Simulation summary

At the HSE06+SOC level, p-type carriers in In₂SeS (space group P3m1) shows an absolute Seebeck coefficient S(T = 900 K) at doping level N = 1e+18 cm⁻³ of 622 μV K⁻¹, an absolute Seebeck coefficient S(T = 900 K) at doping level N = 1e+19 cm⁻³ of 440 μV K⁻¹, an absolute Seebeck coefficient S(T = 900 K) at doping level N = 1e+20 cm⁻³ of 248 μV K⁻¹ and an absolute Seebeck coefficient S(T = 900 K) at doping level N = 1e+21 cm⁻³ of 88 μV K⁻¹.
At the r2SCAN meta-GGA level, CuSeS (space group P2₁3) shows a cell volume per atom of 17.7 A^3/atom.